Calculated properties

- C10H8CuN2O6V2 (P-1, No. 2): r2SCAN+rVV10 net moment 1.00 μB/formula unit
- silver palladium indium fluoride (AgPdInF6) (P42nm, No. 102): DFT (r2SCAN) net moment 0.00 μB/formula unit
- CoAs2O6 (P-31m, No. 162): B1WC (remark: other calculations of this phase find no net moment) net moment 3.00 μB/formula unit
- lithium iron molybdenum oxide (Li3Fe4MoO8) (C2/m, No. 12): r2SCAN+U (remark: the magnetic order is undecided) net moment 1.00 μB/formula unit
- TaSi (Cmcm): DFT (r2SCAN) net moment 0.00 μB/formula unit
- potassium sodium titanium telluride (KNaTi2Te4) (P2/c, No. 13): DFT (r2SCAN) (remark: the magnetic order is undecided) net moment 2.0 μB/formula unit
- thorium vanadium oxide (ThVO3) (Pnma, No. 62): r2SCAN+U net moment 0.00 μB/formula unit
- LiPO2F2 (Cmcm, No. 63): r2SCAN+rVV10 net moment 0.00 μB/formula unit